DFT results

Formula  Space group  Method  Remark  Result
Hf6CNO  P312  rev-vdW-DF2  -  unit-cell volume 138.6 Å³; number of atoms in the cell 9; volume per atom 15.40 Å³
Mo  -  MEAM (force field)  -  unit-cell volume (2 atoms) 31.15 Å³
Er2FeIr3  P63/mmc  r2SCAN meta-GGA  -  unit-cell volume 206.0 Å³; number of atoms in the cell 12
Y5GeS4  I4/m  r2SCAN meta-GGA  -  unit-cell volume 441.4 Å³; number of atoms in the cell 20
NiSiH6  P4/mmm  DFT-LDA  -  unit-cell volume (8 atoms) 64.38 Å³
HfGe  Fm-3m  rMS-RPBEl  -  unit-cell volume (8 atoms) 157.1 Å³; volume per atom 19.64 Å³
BiTaO4  P21212  HSE06 hybrid DFT  -  unit-cell volume (12 atoms) 163.8 Å³; volume per atom 13.65 Å³
AuInSTe  Cc  HSE06 hybrid DFT  doubtful: two programs disagree under PBEsol  unit-cell volume 490.5 Å³; number of atoms in the cell 16; volume per atom 30.65 Å³
Sr2ScPd4Ge3  P-4m2  r2SCAN meta-GGA  -  unit-cell volume 203.0 Å³; number of atoms in the cell 10
Ti8Nb  P-62m  r2SCAN meta-GGA  -  unit-cell volume 154.4 Å³; number of formula units Z 1; volume per atom 17.16 Å³
LaCoSi2  Cmcm  r2SCAN meta-GGA  -  unit-cell volume 286.1 Å³; number of formula units Z 4; volume per atom 17.88 Å³
SrAuSi3  I4mm  DFT (PBE)  -  unit-cell volume 197.5 Å³; number of formula units Z 2; volume per atom 19.75 Å³
Ag2ZnCoS3  C2  r²SCAN+rVV10  -  unit-cell volume (Z = 2) 275.8 Å³
HfZr2SnS8  I-4  MACE-MPA-0 (machine-learned potential)  -  unit-cell volume (24 atoms) 503.6 Å³
C28H24N2O4Te4  P-1  rVV10  -  unit-cell volume 700.3 Å³; number of atoms in the cell 62
HfV3C4  R-3m  DFT (PBEsol)  -  unit-cell volume (hexagonal axes, Z = 3) 229.5 Å³; volume per atom 9.563 Å³
MgMn2Rh2P4  P21/c  r²SCAN+rVV10  -  unit-cell volume (Z = 8) 977.0 Å³
Ca2CuZn  R3m  rVV10  -  unit-cell volume (hexagonal axes) 331.9 Å³; number of atoms in the cell 12; volume per atom 27.66 Å³
Mg2Sn4Se5Te  P3m1  DFT (PBEsol)  -  unit-cell volume 304.8 Å³; number of atoms in the cell 12
SnGe2Te3  P-3m1  DFT (PBEsol)  -  unit-cell volume 163.6 Å³; number of formula units Z 1
Li4FeSbO6  C2  r2SCAN meta-GGA  -  unit-cell volume 223.0 Å³; number of formula units Z 2
InGaNAs  R3m  r2SCAN meta-GGA  -  unit-cell volume (hexagonal axes) 227.3 Å³; number of formula units Z 3
IrCu4Ag  P3m1  HSE06 hybrid DFT  -  unit-cell volume 80.49 Å³; number of atoms in the cell 6
4H-Ge  -  DFT (PBEsol)  -  unit-cell volume 182.3 Å³; number of atoms in the cell 8